Computed values

| Formula | Symmetry | Theory | Result |
|---|---|---|---|
| Ti3Ta2Nb3 | Immm | r2SCAN | states at the Fermi level per eV per atom of its element (Ti 3d) 1.24; states at the Fermi level per eV per atom of its element (Ta 5d) 1.06; states at the Fermi level per eV per atom of its element (Nb 4d) 1.22 |
| Sr2NiCu6Zn | C2/m | r2SCAN | states at the Fermi level per eV per atom of its element (Sr 4d) 0.49; states at the Fermi level per eV per atom of its element (Ni 3d) 0.70; states at the Fermi level per eV per atom of its element (Cu 3d) 0.11; states at the Fermi level per eV per atom of its element (Zn 3d) 0.008 |